crystal & space group & functional & result \\
\hline
Ba2Pb2ZnO7 & P-421m & DFT-r2SCAN & total magnetization 0.00 μB per formula unit \\
TiVB4 & P6/mmm, hexagonal & DFT-r2SCAN & magnetic moment per formula unit 0.00 μB \\